compound	space group	functional	remark	result
orthorhombic NbTi₃O₈	Cmmm, #65	optB86b-vdW	doubtful: it includes the strain energy of another functional's geometry	heat of formation -3.10 eV atom⁻¹
rhombohedral SrFeO₃	R3m, #160	r²SCAN	-	computed direct band gap 0.66 eV
Hg2Ta2O7	C2/c	r2SCAN, of the electrons alone, at long wavelengths	-	index of refraction 2.439; n_max − n_min 0.138
tetragonal SrRh₂P₂	I4/mmm, #139	GGA-PBEsol	-	average volume per atom 17.8 Å^3/atom